Calculated properties

When Zn2GaSbO6 (R3) is calculated with r2SCAN meta-GGA (remark: signs depend on the cell's orientation), the r13 Pockels coefficient is -0.80 pm/V, the r51 Pockels coefficient is -0.51 pm/V, the r11 Pockels coefficient is -0.32 pm/V, the r22 Pockels coefficient is 0.22 pm/V, the r33 Pockels coefficient is 0.14 pm/V and the r41 Pockels coefficient is -0.06 pm/V.
When Ba2SnOF6 (Cc) is calculated with r2SCAN meta-GGA (remark: signs depend on the cell's orientation), the r13 Pockels coefficient is -0.40 pm/V, the r42 Pockels coefficient is 0.28 pm/V, the r53 Pockels coefficient is 0.25 pm/V and the r11 Pockels coefficient is -0.05 pm/V.
When HgZn2Se3 (Cc) is calculated with r2SCAN and r2SCAN+rVV10 (remark: signs depend on the cell's orientation), the r42 Pockels coefficient is 3.25 pm/V, the r13 Pockels coefficient is 3.15 pm/V, the r31 Pockels coefficient is 1.01 pm/V and the r53 Pockels coefficient is -0.72 pm/V.
When K₂SrCdSb₂ (Pmc2₁, no. 26) is calculated with r2SCAN and r2SCAN+rVV10 (remark: signs depend on the cell's orientation), the r23 Pockels coefficient is 3.05 pm/V, the r42 Pockels coefficient is 2.12 pm/V, the r51 Pockels coefficient is -0.69 pm/V, the r33 Pockels coefficient is -0.66 pm/V and the r13 Pockels coefficient is 0.50 pm/V.
We ran r2SCAN meta-GGA on ZnInGaSe₂S₂ (P1, no. 1) (remark: signs depend on the cell's orientation) and found that its r61 Pockels coefficient is 0.20 pm/V, its r33 Pockels coefficient is 0.17 pm/V, its r31 Pockels coefficient is -0.17 pm/V, its r42 Pockels coefficient is -0.15 pm/V, its r23 Pockels coefficient is -0.12 pm/V and its r62 Pockels coefficient is 0.04 pm/V.
When gallium orthoniobate (GaNbO₄) (Pnc2, no. 30) is calculated with r2SCAN meta-GGA (remark: signs depend on the cell's orientation), the r33 Pockels coefficient is 5.24 pm/V, the r42 Pockels coefficient is 3.07 pm/V, the r51 Pockels coefficient is 2.84 pm/V, the r23 Pockels coefficient is 1.94 pm/V and the r13 Pockels coefficient is 1.89 pm/V.
When copper zinc silicon selenide (Cu₂ZnSiSe₄) (Pmn2₁, no. 31) is calculated with r2SCAN meta-GGA (remark: signs depend on the cell's orientation), the r33 Pockels coefficient is -2.94 pm/V, the r23 Pockels coefficient is 1.28 pm/V, the r42 Pockels coefficient is 0.91 pm/V, the r51 Pockels coefficient is 0.47 pm/V and the r13 Pockels coefficient is 0.39 pm/V.
When γ-eucryptite (LiAlSiO₄) (Pc, no. 7) is calculated with r2SCAN meta-GGA (remark: signs depend on the cell's orientation), the r33 Pockels coefficient is 0.29 pm/V, the r13 Pockels coefficient is -0.25 pm/V, the r31 Pockels coefficient is 0.24 pm/V, the r51 Pockels coefficient is -0.20 pm/V, the r62 Pockels coefficient is 0.17 pm/V and the r53 Pockels coefficient is 0.15 pm/V.